## monoclinic Sn₂GaCa₈ (C2/m)
r²SCAN results
ρλ along the worst axis: 66.2 ×10⁻¹⁶ Ω m²
degree of transport spin polarisation: 21 %

## tetragonal IrLaGeN (P4/nmm)
r²SCAN results
ρλ along the worst axis: 25.5 ×10⁻¹⁶ Ω m²